Computed values

Br1 Lu1 S1 (Pmmn) by HSE06+D3 => net magnetization 0.00 μB per atom